DFT results

Calculations on SnAuCu2Se4 (space group I-42m, No. 121) with DFT (r2SCAN) yield an electric field gradient Vzz at Cu of -0.74 ×10²¹ V/m², a ηQ(Cu) of 0.00, a Cu quadrupolar coupling magnitude of 3.96 MHz, a highest zero-field quadrupole resonance frequency of the Cu nuclei of 1.98 MHz, an electric field gradient Vzz at Sn of -2.91 ×10²¹ V/m² and a ηQ(Sn) of 0.00. With r²SCAN+rVV10, we obtain for BiPtBaAs (space group Cmcm, No. 63) an electric field gradient Vzz at Ba of 2.26 ×10²¹ V/m², a ηQ(Ba) of 0.42, a Ba quadrupolar coupling magnitude of 12.9 MHz, a highest zero-field quadrupole resonance frequency of the Ba nuclei of 6.63 MHz, an electric field gradient Vzz at Bi of -77.7 ×10²¹ V/m² and a ηQ(Bi) of 0.19. With DFT (r2SCAN), we obtain for CoCrS3 (space group P21/m) an electric field gradient Vzz at Co of 1.82 ×10²¹ V/m², a ηQ(Co) of 0.98, a Co quadrupolar coupling magnitude of 18.5 MHz, a highest zero-field quadrupole resonance frequency of the Co nuclei of 3.56 MHz, an electric field gradient Vzz at Cr of -1.54 ×10²¹ V/m² and a ηQ(Cr) of 0.13. With r²SCAN+U, we obtain for CoBiSeO6 (space group P-31c, No. 163) an electric field gradient Vzz at Bi of -18.5 ×10²¹ V/m², a ηQ(Bi) of 0.00, a Bi quadrupolar coupling magnitude of 188 MHz, a highest zero-field quadrupole resonance frequency of the Bi nuclei of 31.4 MHz, an electric field gradient Vzz at Co of 0.058 ×10²¹ V/m² and a ηQ(Co) of 0.00. With DFT (r2SCAN), we obtain for Ru3ThY2 (space group P-3m1, No. 164) an electric field gradient Vzz at Y of -0.21 ×10²¹ V/m², a ηQ(Y) of 0.00, an electric field gradient Vzz at Th of -2.97 ×10²¹ V/m², a ηQ(Th) of 0.00, a Th quadrupolar coupling magnitude of 223 MHz and a highest zero-field quadrupole resonance frequency of the Th nuclei of 67.0 MHz. With r²SCAN+rVV10, we obtain for KPb2C2O6F (space group P6_3/mmc, No. 194) an electric field gradient Vzz at C of 3.00 ×10²¹ V/m², a ηQ(C) of 0.00, an electric field gradient Vzz at O of 10.9 ×10²¹ V/m², a ηQ(O) of 0.67, an O quadrupolar coupling magnitude of 6.73 MHz and a highest zero-field quadrupole resonance frequency of the O nuclei of 1.88 MHz. With DFT (r2SCAN), we obtain for AgCuF6 (space group R-3) an electric field gradient Vzz at F of 21.3 ×10²¹ V/m² and a ηQ(F) of 0.32. Calculations on TiTl2Cl2F4 (space group C2/m, No. 12) with DFT (r2SCAN) yield an electric field gradient Vzz at Tl of 5.94 ×10²¹ V/m², a ηQ(Tl) of 0.83, an electric field gradient Vzz at Ti of 10.5 ×10²¹ V/m², a ηQ(Ti) of 0.13, a Ti quadrupolar coupling magnitude of 62.9 MHz and a highest zero-field quadrupole resonance frequency of the Ti nuclei of 13.5 MHz.